Calculated properties

Within r²SCAN+U, at the ground state's structure, YAlO3 (space group Ia-3) is found to have a Ce(III) 5d level depth below EC (est.) of 0.11 eV.
Within r²SCAN+U, at the ground state's structure, α-hexacelsian (BaAl2Si2O8) is found to have a Ce(III) 5d level depth below EC (est.) of 1.68 eV.
La2Be2O5 (space group C2/c, no. 15) was studied in r²SCAN+U, at the ground state's structure, where its Ce(III) 5d level depth below EC (est.) equals 0.34 eV.
Within r²SCAN+U, at the ground state's structure, CaLuAlO4 (space group Pnma, no. 62) (site: Lu) is found to have a Ce(III) 5d level depth below EC (est.) of 0.06 eV.
K2GdBr5 (space group Pnma, no. 62) was studied in r²SCAN+U, at the ground state's structure, where its Ce(III) 5d level depth below EC (est.) equals 0.76 eV.